{"formula": "Al3Au4La2Si", "sg": "P-4m2", "xc": "r²SCAN", "bulk modulus B [GPa]": 104}
{"formula": "IrO12Sb6", "sg": "R-3", "xc": "r²SCAN", "bulk modulus B [GPa]": 24}
{"formula": "C18H30Ag6N4O18S2", "sg": "P-1", "xc": "r2SCAN+rVV10", "bulk modulus B [GPa]": 25}
{"formula": "CH4O7P2Pu", "sg": "P-1", "xc": "r2SCAN+rVV10", "bulk modulus B [GPa]": 59}
{"formula": "Ba8In2Mg", "sg": "C2/m", "xc": "r²SCAN", "bulk modulus B [GPa]": 12}
{"formula": "Ir7Ti", "sg": "Fm-3m", "xc": "GFN1-xTB (tight binding)", "bulk modulus B [GPa]": 192}
{"formula": "magnesium tetrafluoroborate", "sg": "C2/m", "xc": "r2SCAN+rVV10", "bulk modulus B [GPa]": 25}
{"formula": "SnIn4Te7", "sg": "P-3m1", "xc": "rVV10", "bulk modulus B [GPa]": 36}
{"formula": "Pd3Sb4ScSr2", "sg": "P-4m2", "xc": "r²SCAN", "bulk modulus B [GPa]": 75}
{"formula": "AlPt6Zn", "sg": "P4/mmm", "xc": "r²SCAN", "bulk modulus B [GPa]": 242}
{"formula": "ScZr2Ir", "sg": "Immm", "xc": "r²SCAN", "bulk modulus B [GPa]": 105}
{"formula": "Cu2IrNi", "sg": "P4mm", "xc": "PBEsol", "bulk modulus B [GPa]": 222}
{"formula": "AgAlO4Si", "sg": "I-4", "xc": "r²SCAN", "bulk modulus B [GPa]": 87}
{"formula": "Fe3Ni7", "sg": "C2/m", "xc": "PET-OMat-S (machine-learned potential)", "bulk modulus B [GPa]": 168}
{"formula": "AuCuRb2S2", "sg": "C2/m", "xc": "PET-OMAD-S (machine-learned potential)", "bulk modulus B [GPa]": 17}
{"formula": "α-sodium hexafluoroaluminate", "xc": "r²SCAN", "bulk modulus B [GPa]": 58}